Compound & Symmetry & Theory & Energy above hull [meV/atom] & Cohesive energy [eV/atom] & States at Fermi level [per eV per atom] & Unenhanced Sommerfeld coefficient [mJ/(mol K²)] & Density [g/cm³] & Formation energy with spin-orbit coupling [eV/atom] \\
\hline
tetragonal SnTa$_{3}$ & No. 123 & r2SCAN & 59 & 6.81 & 0.90 & 8.44 & 14.82 & -0.040 \\
rhombohedral ZnIrCaGe & No. 160 & r2SCAN & 114 & 4.14 & 0.36 & 3.40 & 7.62 & -0.495 \\
orthorhombic IrFeCa & No. 74 & r2SCAN & 51 & 4.88 & 0.67 & 4.77 & 9.19 & -0.254 \\
cubic InIrNiMg & No. 216 & r2SCAN & 51 & 4.24 & 0.36 & 3.40 & 10.61 & -0.256 \\